We ran r2SCAN on sulfoapatite Ba<sub>10</sub>(PO<sub>4</sub>)<sub>6</sub>S and found that its single-axis rms displacement u<sub>rms</sub> (Ba, 298 K) is 0.102 angstrom, its single-axis rms displacement u<sub>rms</sub> (P, 298 K) is 0.086 angstrom, its single-axis rms displacement u<sub>rms</sub> (O, 298 K) is 0.128 angstrom and its single-axis rms displacement u<sub>rms</sub> (S, 298 K) is 0.107 angstrom.